{"formula": "Au3Ag", "sg": "Pmm2", "case": "at 1.5 GPa", "xc": "HSE", "density of states within about 0.2 eV of the Fermi level [states/eV per atom]": 0.264, "mean Fermi velocity [10⁵ m/s]": 13.30}
{"formula": "BiLiO4Pd2", "sg": "P4/nmm", "xc": "HSE06 + SOC", "undoped Seebeck coefficient (900 K) [μV/K]": -356}